Calculated properties

Crystal	Symmetry	System	Theory	Remark	Result	measured
NiBa3O4	R-3c, #167	-1.2% uniaxial strain along [11-20]	HSE06	without LO-TO splitting	top optical phonon 601 cm-1	-
Rb3ThPu2Te6	C2/m	-	r2SCAN+rVV10	-	energy above hull 0.0 meV/atom; cohesive energy 4.08 eV/atom; density 6.17 g/cm³; formation energy with spin-orbit coupling -1.437 eV/atom	-
CrFeB	Ima2	-	r2SCAN	-	net moment 0.00 μB/atom	-
ZnPd2Ti	I4/mmm, #139	-	MACE-MPA-0 (machine-learned potential)	-	bulk modulus 140 GPa	-
SbSeBr	P3m1	-	r2SCAN+D3(BJ)	-	density 5.209 g/cm³; mean distance to the nearest neighbour 2.852 Å; lattice constant a 4.016 Å; lattice constant c 6.404 Å; mean distance from the Sb site to its 6 nearest neighbours 2.891 Å	SbSeBr (Pnma): density = 5.57 g/cm³ (298 K, X-ray)
PtPd4Sr2Sb3	P-4m2, #115	121Sb Mössbauer spectrum	r2SCAN	-	mean isomer shift against InSb 1.08 mm/s	-
ordered GeTe0.5Se0.5	R3m, #160	p-type carriers	r2SCAN+SOC	The undoped crystal's own electrons and holes change the coefficient by 10 μV/K or more up to 10¹⁸ per cm³ at 300 K, up to 10¹⁹ at 600 K and up to 10²⁰ at 900 K, and the second set's often at heavier doping and lower temperature too. Those values, of which some even have their sign reversed, hang on the gap, and on giving electrons and holes the same relaxation time. r2SCAN usually makes a gap too narrow. HSE06 gives these bands a gap of 0.30 eV	highest power factor over relaxation time (with a coefficient of at least 100 microvolt per K, 600 K) 13 ×10¹⁰ W/(m K² s)	-
SnPt2CaSb	P21/m, #11	-	r2SCAN	-	states at Fermi level with spin-orbit coupling 0.39 per eV per atom	-
Te2Se	R3m, #160	2D form, 4 layers	r2SCAN+D4	-	computed band gap 0.00 eV	-
NiGaSn	F-43m	-	r2SCAN+rVV10	-	bulk modulus 115 GPa	-
Mn12Ca2P7	P-6, #174	-	r2SCAN	-	log moment slope with log volume 1.02; hydrostatic bulk modulus 81.5 GPa	-
CeNi2Ge2	I4/mmm	-	r2SCAN	-	plasma frequency 3.21 eV; rms Fermi velocity 2.49 ×10⁵ m/s; resistivity times mean free path 14.0 ×10⁻¹⁶ Ω m²; lowest plasma frequency 3.12 eV; highest plasma frequency 3.26 eV; resistivity times mean free path along best axis 13.5 ×10⁻¹⁶ Ω m²	-
PtSi2	Pnnm, #58	-	r2SCAN	without LO-TO splitting	top optical phonon 454 cm-1	-
Ir4CaGe2	P42/mnm, #136	-	r2SCAN	-	electrons per atom (filled shells, Ir 5d) 8.0; band centre from the Fermi level (filled shells, Ir 5d) -3.22 eV; electrons per atom (filled shells, Ge 4s) 1.4; band centre from the Fermi level (filled shells, Ge 4s) -9.85 eV; electrons per atom (filled shells, Ge 4p) 3.0; band centre from the Fermi level (filled shells, Ge 4p) -4.28 eV	-
ThAl2SrO6	P4/mmm, #123	-	r2SCAN	-	bulk modulus 209 GPa	-
2H-vanadium diselenide	-	-	PBEsol+DMFT	-	largest lasting moment of a d shell in the paramagnet 0.598 μB; largest instantaneous moment of a d shell 1.867 μB; mass enhancement of the quasiparticles 1.637	-
Y6AlTe5	C2/m	-	r2SCAN+rVV10	-	absorption of a small sphere in water (400 to 700 nm) 18 μm²/μm³; absorption of a small sphere in water (700 to 1350 nm) 14 μm²/μm³	-
monoclinic zirconia	-	nitrogen incorporated on the oxygen sublattice paired with the hydrogen interstitial (N_{O}–H_{i})	HSE06	N_O–H_i(+6) may not be converged	binding energy (positive if they attract) (Fermi level at the host's own trapped hole's level) -0.58 eV	-
ordered Bi2Se2Te0.5S0.5	C2/m, #12	-	r2SCAN+rVV10	-	computed band gap 0.62 eV	-
Zr2FeLiO6	R3, #146	-	Hartree-Fock	-	net moment 0.50 μB/atom	-
InRhEr	P-62m, #189	-	LDA	-	energy of formation -0.79 eV/atom	-
GaTa2Sb3	P-4m2, #115	121Sb Mössbauer spectrum	r2SCAN	-	mean isomer shift against InSb 1.25 mm/s	-
orthorhombic antiperovskite Ba3GeO(010) on orthorhombic Ge2ON2(110)	-	-	r2SCAN+rVV10	-	work of separation 2.77 J/m²; shortest distance across 1.75 Å; interface dipole -2.93 eV	-
Cs2Pd2NpTe4	C2/m	-	r2SCAN+rVV10	-	states at the Fermi level 0.55 per eV per atom	-